Calculated properties

With r2SCAN shifted to the HSE06 gap, we obtain for monoclinic MgPd2F8 (C2/m) a n(589 nm) for E ⊥ bc of 1.82, a nb(589 nm) of 1.84 and a refractive index for 589 nm light polarised parallel to the c-axis of 2.55.
With r2SCAN, we obtain for rhombohedral K7PbBi2B15O30 (R32) an average Bader charge of K of 0.89 e, an average Bader charge of Pb of 1.50 e, an average Bader charge of Bi of 2.08 e, an average Bader charge of B of 2.41 e and an average Bader charge of O of -1.60 e.
Calculations on tetragonal LaMo2Ge2C (P4/mmm) with r2SCAN yield a La 5d partial density of states at the Fermi level per eV per La atom of 0.32, a La 4f partial density of states at the Fermi level per eV per La atom of 0.12, a Mo 4d partial density of states at the Fermi level per eV per Mo atom of 0.86, a Ge 4s partial density of states at the Fermi level per eV per Ge atom of 0.015, a Ge 4p partial density of states at the Fermi level per eV per Ge atom of 0.20 and a C 2p partial density of states at the Fermi level per eV per C atom of 0.19.
With r2SCAN, we obtain for orthorhombic Mn3OF5 (Cmmm) a theoretical density of 4.13 g/cm³, an energy above the convex hull of competing phases of 28 meV per atom and an atomisation energy per atom of 4.60 eV/atom.
With GFN1-xTB (tight binding), we obtain for orthorhombic GeSi4C (Imm2) (uniaxial [010] strain of +1.6%) a V/N of 18.7 Å³/atom.
With r2SCAN, we obtain for trigonal V3ICl7 (P3m1) an avg. spin mag. moment per V (own + induced) of 2.3 μ_B.
With HSE06, we obtain for monoclinic RbYP4O12 (P2_1/c) a calculated bandgap of 7.58 eV.
Calculations on monoclinic CuZn2WO6 (P2_1/c) with HSE06 yield a maximum absolute local magnetic moment on Cu (atomic-sphere integration) of 0.73 μ_B.
With r2SCAN+rVV10, we obtain for CaSb4O4(SO4)2(OH)2·2H2O (C2/c) an absolute value of the nuclear quadrupole coupling constant of sulfur of 1.09 MHz and a highest S NQR frequency of 0.553 MHz.
Calculations on the orthorhombic TmNiC2 (111) surface (Amm2) (C termination above C and Tm and, on the other side, Ni termination above Tm) with r2SCAN yield a mean surface energy γ of 1.60 J/m^2 and a directionally averaged mean tensile surface stress f of 0.7 N/m.
With r2SCAN+rVV10, we obtain for monoclinic C10H18N2O7 (Pc) a mh* along b of 2.9 m_e and a mh at 25° to the (100) plane normal of 24 m_e.
Calculations on orthorhombic ClF3 (chlorine trifluoride) (Pnma) with the RPA on formation and cohesion (on r2SCAN's orbitals) yield an E_f (RPA) of -0.48 eV/atom and a RPA cohesive energy of 1.32 eV/atom.
With HSE06+D3, we obtain for triclinic TiV2S7 (P-1) a calculated bandgap of 0.68 eV.
With HSE06, we obtain for ZnSnSb2(100) [I-42d] deposited on CdSe(100) [F-43m], coincidence cell 3 (remark: not checked against measurements) a valence band offset of ZnSnSb2 with respect to CdSe of 1.88 eV and a conduction band offset of ZnSnSb2 with respect to CdSe of 0.86 eV.
Calculations on Sr2ScF7 (P21/c) (at 300 K) with r2SCAN yield a phonon thermal conductivity in the a direction inside one 100 nm grain of 1.5 W m⁻¹ K⁻¹, an intragrain lattice thermal conductivity along b for a grain size of 100 nm of 1.5 W m⁻¹ K⁻¹ and an intragranular κ_lat along the c axis (grain size 100 nm) of 1.6 W m⁻¹ K⁻¹.
Calculations on monoclinic Sr3Mg2P4 (C2/m) with r2SCAN yield a single-crystal elastic constant C11 of 115 GPa, a single-crystal elastic constant C12 of 24.0 GPa, a single-crystal elastic constant C13 of 20.0 GPa, a single-crystal elastic constant C22 of 107 GPa, a single-crystal elastic constant C23 of 35.0 GPa and a single-crystal elastic constant C33 of 96.5 GPa.